DFT results

At the DFT-r2SCAN level, the (10-10) surface of CoIn (P6/mmm) (10.4 Å film) (remark: doubtful) shows a degree of spin polarisation around EF of -26.14 %. At the r2SCAN+rVV10 level, Mo₂NiGa (F4̄3m) (in the Fe₂NiGa lattice) shows a degree of spin polarisation around EF of 41.59 % and a maximum site-projected spin moment of 0.548 μB.